{"compound": "MnCo2Al4", "space_group": "R-3m, no. 166", "method": "MACE-MPA-0 (machine-learned potential)", "remark": "not the ground state", "lowest Γ-point phonon frequency excluding acoustic modes (imaginary reported as negative) [cm-1]": 128.7}
{"compound": "Cs2SrCaCl6", "space_group": "Fm-3m", "method": "DFT-PBEsol", "lowest Γ-point phonon frequency excluding acoustic modes (imaginary reported as negative) [cm-1]": -44.42, "direction-averaged optical dielectric constant": 2.741, "n∞ (orientational average)": 1.656, "refractive index difference ne − no": 0.000}
{"compound": "CdZn3S3Se", "space_group": "R3m, no. 160", "system": "+1.5% shear strain between [0001] and [11-20]", "method": "PET-MAD-S 1.6 (machine-learned potential)", "lowest Γ-point phonon frequency excluding acoustic modes (imaginary reported as negative) [cm-1]": 39.41}
{"compound": "YInSe2", "space_group": "Amm2", "method": "DFT-r2SCAN", "lowest Γ-point phonon frequency excluding acoustic modes (imaginary reported as negative) [cm-1]": 29.14}